Calculated properties

BLYP+D3(BJ) gives wurtzite CdO a volume of the unit cell (Z = 2) of 67.52 Å³.
DFT (PBE) predicts that HfSnSe4 (Cmmm) has a volume of the unit cell of 329.8 Å³ and a number of atoms in the cell of 12.
DFT (r2SCAN) gives Rb6OCl4 (R-3c) a volume of the unit cell (hexagonal axes, Z = 6) of 2193 Å³ and a volume per atom of 33.22 Å³.
DFT (PBE) gives In2NAs (P3m1) a volume of the unit cell of 89.08 Å³, a number of atoms in the cell of 4 and a volume per atom of 22.27 Å³.
r2SCAN+rVV10 gives parkerite-type Ni3Bi2S2 a volume of the unit cell of 505.1 Å³ and a number of atoms in the cell of 28.
DFT (r2SCAN) gives CaS3O10 (P21/c) a volume of the unit cell (Z = 4) of 770.6 Å³.
PET-OMat-S (machine-learned potential) predicts that YGe2 (I41/amd) has a volume of the unit cell of 264.1 Å³ and a number of formula units Z of 4.
hybrid DFT (HSE06) predicts that BaZnO2 (Cmcm) has a volume of the unit cell of 249.0 Å³ and a number of atoms in the cell of 16.
DFT (r2SCAN) predicts that K3Sc(BO3)2 (P-3m1) has a volume of the unit cell (Z = 1) of 166.7 Å³.
r2SCAN0 predicts that MgCu2-type LuAl2 has a volume of the unit cell of 459.6 Å³ and a number of atoms in the cell of 24.
PET-MAD-S 1.6 (machine-learned potential) predicts that CsRbLiInCl6 (F-43m) has a volume of the unit cell of 1076 Å³ and a number of formula units Z of 4.
hybrid DFT (HSE06) gives La3YO6 (Ia-3) a volume of the unit cell of 1391 Å³ and a number of atoms in the cell of 80.